Formula & Space group & Case & Theory & Remark & Result \\
\hline
ordered Mg₀.₄Cd₀.₆S₀.₈Se₀.₂ & Imm2, no. 44 & +1.5% biaxial strain in the (001) plane, other dimensions held & BLYP & - & computed direct band gap 1.419 eV \\
Fr₂Ga₂Sb₂O₇ & P-3m1, no. 164 & - & r²SCAN & - & V/N 21.3 Å^3/atom \\
WGa₁₂Al₆ & R-3, no. 148 & - & r²SCAN & - & formation energy per atom 0.07 eV/atom \\
V2Mo & I4/mmm & - & r²SCAN & - & absorptive part of the interband relative permittivity at 3 eV 21; absorptive part of the interband relative permittivity at 5 eV 14 \\
I4/mmm BaO2(001) on P4/nmm SrTiN2(001) & - & - & r2SCAN+rVV10 & - & ideal work of separation (W_sep) 1.27 J m⁻²; shortest nearest-neighbor distance across the interface 2.34 Å; interface dipole 0.595 eV \\
ordered InP₀.₅As₀.₂₅Sb₀.₂₅ & P3m1, no. 156 & - & GGA-PBEsol & without LO-TO splitting & maximum zone-center phonon frequency (no LO-TO splitting) 309 cm^-1 \\
B₄P₂AsSb & R3m, no. 160 & - & optB88-vdW & - & computed direct band gap 1.638 eV \\
Hf₃Pd₂Cu & P4/mmm, no. 123 & - & r²SCAN & - & absorptive part of the interband relative permittivity at 3 eV 4.5; absorptive part of the interband relative permittivity at 5 eV 11 \\